Computed values

Crystal, Space group, Method, Remark, Magnetic moment [μB/formula unit]
MgAu2O3, P6322, r2SCAN, -, 0.00
CsCuVF6, "C2/c, no. 15", PBE+U, -, 0.00
Lu2MgSe4, "Fd-3m, no. 227", r2SCAN, -, 0.00
Sc2HgAl, "Fm-3m, no. 225", r2SCAN, -, 0.21
PbCd2Cl6, "P-31m, no. 162", r2SCAN+rVV10, -, 0.00
Er2ScInO, "P4/mmm, no. 123", PBEsol, another spin order may be lower, 4.56
AuCrO2, "C2/m, no. 12", PBEsol+U, -, 0.00
Y2Ir5P2, "R-3m, no. 166", r2SCAN, -, 0.00
Ti2TcCu, Fm-3m, r2SCAN, -, 0.00
NiTiTe2, "P3m1, no. 156", r2SCAN+rVV10, -, 0.00
Ti8Co7Ir, "I4/mmm, no. 139", PBEsol, another spin order may be lower, 5.80
Se2S, "P2/c, no. 13", r2SCAN, -, 0.00
K4Ti3S14, "C2/c, no. 15", r2SCAN+rVV10, -, 0.00
Tl2Mo4O13, "P63, no. 173", r2SCAN+U, -, 0.00
copper(I) azide, "I41/amd, no. 141", r2SCAN+rVV10, -, 0.00
CrB-type ThRh, -, r2SCAN+rVV10, -, 0.00
Fe3Ni5, "P4/mmm, no. 123", PBEsol, another spin order may be lower, 10.56
NaBi2FeO6, R3, r2SCAN+U, -, 0.00
CsCe2N3, "P-3m1, no. 164", r2SCAN+rVV10, -, 0.00
SrYPuO6, P-31c, r2SCAN+U, -, 1.00
Ba15CaHf16O48, "Cm, no. 8", r2SCAN0, -, 0.00
Sr2RuFeO6, "I4/mmm, no. 139", r2SCAN, -, 0.00
ZrHfCrC, "P-6m2, no. 187", PBEsol, -, 0.40
Li5CrGe2O8, "C2, no. 5", r2SCAN, another spin order may be lower, 3.01
orthorhombic barium carbonate, "Pnma, no. 62", r2SCAN, -, 0.00
Li2BeC, Cmcm, r2SCAN, -, 0.00
CrSnSe3, "R-3, no. 148", r2SCAN+rVV10, -, 3.0
MgNi5As4, "P-3m1, no. 164", r2SCAN+rVV10, -, 0.00
Hg5Tl7, C2/m, r2SCAN+rVV10, -, 0.00
LaZrAs, "P4/nmm, no. 129", PBE, -, 0.41
PbMg2F6, C2/m, HSE06, -, 0.00
NaIrGe3, I4mm, r2SCAN, -, 0.00